First-principles data

## Na3BiO4 (#13)
r2SCAN+rVV10 results
unit cell volume: 204.2 Å³
number of atoms in the cell: 16

## CuGa2O(SeO3)3 (#53)
r2SCAN meta-GGA results
unit cell volume (Z = 4): 846.1 Å³

## CsTl2TaTe4 (#121)
r2SCAN+rVV10 results
unit cell volume (16 atoms): 623.4 Å³

## HfPt5Al (#123)
r2SCAN meta-GGA results
unit cell volume: 113.5 Å³
number of atoms in the cell: 7
volume per atom: 16.21 Å³